PdPbI6 (R-3m) / DFT-LDA (remark: doubtful: it includes the strain energy of another functional's geometry) / enthalpy of formation -0.64 eV atom⁻¹
BaUO4 (Pbcm) / r²SCAN / enthalpy of formation -3.44 eV atom⁻¹; vs experimental value: formation enthalpy -1993.8 kJ/mol (298.15 K, solution calorimetry)
ZnSiAsP (I212121) / r²SCAN / enthalpy of formation -0.34 eV atom⁻¹
ZrTi6C2N5 (Cm) / DFT-LDA (remark: doubtful: it includes the strain energy of another functional's geometry) / enthalpy of formation -2.00 eV atom⁻¹
C11H17N5O5 (C2) / r2SCAN+rVV10 / enthalpy of formation -0.31 eV atom⁻¹
La3Pd3Cu (C2/m) / r²SCAN / enthalpy of formation -0.70 eV atom⁻¹
Ta2PtSiGe (I4/m) / r²SCAN / enthalpy of formation -0.36 eV atom⁻¹
RuGe2Al6 (P-62m) / rev-vdW-DF2 (remark: doubtful: it includes the strain energy of another functional's geometry) / enthalpy of formation -0.18 eV atom⁻¹